Computed values

G0W0 from r2SCAN predicts that Sc2GeTe4 in C2/m has a calculated E$_{g}$,dir − E$_{g}$ (G0W0, no excitonic effects) of 0.40 eV.